First-principles data

Within r2SCAN+rVV10 with HSE06 band edges, a carbon-on-antimony substitution (C_Sb) in Ga₄CdSb₄Se (space group R3m) (3a site (0, 0, 0.75), most favorable growth conditions for the defect) is found to have a formation energy E_f of the defect with charge 0 for a Fermi level at the top of the valence band of 2.05 eV and a formation energy E_f of the defect with charge -1 for a Fermi level at the top of the valence band of 2.07 eV.

Within r2SCAN meta-GGA, scandium cobalt arsenide (Sc₄CoAs) (space group Pnma) is found to have a plasma frequency ωp of 1.61 eV, an RMS Fermi velocity of 2.08 ×10⁵ m/s, a ρλ of 44.1 ×10⁻¹⁶ Ω m², an ωp,min of 0.59 eV, a maximum Drude plasma frequency of 2.53 eV and a ρ0λ along the best axis of 18.9 ×10⁻¹⁶ Ω m².

tantalum boride (Ta₈B₁₁) (space group Imm2) was studied in r2SCAN meta-GGA, where its worst-axis resistivity scaling figure of merit ρ0 × λ equals 18.6 ×10⁻¹⁶ Ω m².

Ti3Au4Al (space group I4/mmm) was studied in PET-OMat-S (machine-learned potential), where its Voigt–Reuss–Hill shear modulus equals 28.67 GPa, its polycrystalline Young's modulus (Hill) equals 80.19 GPa, its stiffness matrix element C11 equals 177.4 GPa, its stiffness matrix element C12 equals 83.77 GPa, its stiffness matrix element C13 equals 130.7 GPa and its stiffness matrix element C33 equals 145.2 GPa.

Within r2SCAN with HSE06 band edges, an interstitial lithium atom (Liᵢ) in rock-salt ScN (space group Fm3̄m) (under the most favorable growth conditions for the defect) is found to have a midgap formation energy of 2.02 eV.

AgCuF3 (space group P63/mmc) was studied in r2SCAN meta-GGA, where its VB1–VB2 splitting in the spin channel of the VBM equals 0.00 eV.

the Hf-Ag-Hg compound Hf₆AgHg (space group Pm3̄) was studied in r2SCAN+rVV10, where its mean atomic volume equals 20 Å³/atom.

barium copper arsenide (BaCu₄As₂) (space group Cmmm) (under 20 GPa pressure) was studied in DFT (PBEsol), where its lowest zone-centre optic mode frequency (negative when imaginary) equals 51.55 cm-1.

The (100) facet of SrSiS₃ (space group C2/m) (outermost layer Sr, subsurface 2 S, from the bulk band edges) was studied in r2SCAN meta-GGA, where its CBM depth below vacuum equals 3.2 eV.

Within r2SCAN with HSE06's shift, amorphous germanium barium oxide (Ge₀.₅₇Ba₀.₄₃O₁.₅₇) (remark: a learned potential made the glass) is found to have a theoretical Tauc-plot optical bandgap of 4.534 eV and an index of refraction at 633 nm of 1.761.

Sr3BiBr3 (space group Pm-3m) was studied in r2SCAN+rVV10, where its formation energy per atom equals -1.9 eV atom⁻¹.

Within r2SCAN+rVV10, NaAgNpSe3 (space group Cmcm) is found to have a nearest-neighbour bond length d(Ag–Se) of 2.56 Å, a nearest-neighbour bond length d(Np–Se) of 2.85 Å and a nearest-neighbour bond length d(Na–Se) of 3.05 Å.

HfO₂ with an Y₃Be metal gate was studied in r2SCAN meta-GGA (remark: a learned potential made the glass), where its separated-electrode WF equals 3.073 eV.

Within r2SCAN meta-GGA, the In(3d) photoemission peak of indium gallium arsenide (InGa₃As₄) (space group P4̄3m) (reference: indium, in space group 139) is found to have an electron binding energy with the valence band edge Ev taken as zero of 443.87 eV, a ΔBE of -0.03 eV, an initial-state CLS of -0.53 eV and a relaxation contribution to the binding energy shift of 0.50 eV.

Within DFT (PBEsol), magnesium cadmium sulfide (MgCdS₂) (space group Amm2) is found to have a mean atomic volume of 25 Å³/atom.

Within r2SCAN meta-GGA, RhBaSbF (space group P4/nmm) is found to have an absolute local spin moment on Rh including SOC of 0.34 μB and a net spin magnetic moment including spin–orbit interaction of 0.42 μB per formula unit.

Within Boltzmann equation in r2SCAN, with O's mass set to 70, strontium zirconium oxide (Sr₆ZrO₈) (space group Fm3̄m) (temperature: 300, mass of: O, mass: 70.0) is found to have an off-diagonal share of the phonon thermal conductivity at 300 K from r2SCAN Boltzmann transport with one atomic species assigned a different mass of 9.00 %, a Γ_4ph/Γ_total of heat-carrying phonons at 300 K (r2SCAN, BTE, mass of one element changed) of 10.0 %, a mean free path Λ50 at which the normalized cumulative κ_lat reaches 0.5 (r²SCAN BTE, one element's mass modified, T = 300 K) of 16.4 nm, a κL along a at 300 K (BTE, r2SCAN, one element's mass modified) of 3.72 W/mK, a b-axis lattice thermal conductivity at 300 K (BTE, r2SCAN) with the atomic mass of one element changed of 3.72 W/mK and a r²SCAN Boltzmann transport lattice thermal conductivity κ_lat along c at 300 K with an artificial mass for one element of 3.72 W/mK.

Mg₂OS (space group Cm) was studied in r2SCAN meta-GGA (remark: without LO-TO splitting), where its highest Γ-point phonon frequency equals 548 cm-1.

the Ga-Bi compound Ga₄Bi (space group Imma) was studied in r2SCAN meta-GGA, where its 4s orbital population per Ga atom (occupied states) equals 1.2, its centroid of the occupied Ga 4s PDOS (EF = 0) equals -5.52 eV, its 4p orbital population per Ga atom (occupied states) equals 1.8, its centroid of the occupied Ga 4p PDOS (EF = 0) equals -4.11 eV, its 6s orbital population per Bi atom (occupied states) equals 1.8 and its centroid of the occupied Bi 6s PDOS (EF = 0) equals -10.56 eV.

Within r2SCAN shifted to the HSE06 gap, RbAc₂NpO₈ (space group P2/m) is found to have a theoretical absorption onset relative to the band gap of 0.78 eV, a direct absorption onset at α = 10 μm⁻¹ of 3.31 eV, an absorption coefficient at 589 nm from direct transitions of 0.00 per μm and an ideal solar cell efficiency for a 0.5 μm thick absorber with direct absorption only of 4.0 %.

potassium sodium gallium oxide (KNa₂GaO₃) (space group Pnma) was studied in r2SCAN meta-GGA, where its elastic constant C11 equals 117 GPa, its elastic constant C12 equals 46.7 GPa, its elastic constant C13 equals 35.4 GPa, its elastic constant C22 equals 121 GPa, its elastic constant C23 equals 39.3 GPa and its elastic constant C33 equals 93.8 GPa.

Within r2SCAN+rVV10, Eu-151 Moessbauer spectrometry of barium europium zinc telluride (BaEuZnTe₃) (space group Cmcm) is found to have an isomer shift (IS) at the Eu site relative to EuF₃ of -11.8 mm/s, an eQV_zz(Eu) of -1.19 mm/s, an electric field gradient Vzz at Eu of -0.94 ×10²¹ V/m² and an electric field gradient asymmetry η at the europium nucleus of 0.89.

MnRa₂Si₂O₇ (space group P4̄2₁m) was studied in r2SCAN+U, where its absolute local spin moment on Mn including SOC equals 4.10 μB.

Ba₄OSe₃ (space group Pmm2) was studied in HSE06 hybrid DFT, where its theoretical Eg (direct) equals 2.75 eV and its theoretical band gap with SOC equals 2.69 eV.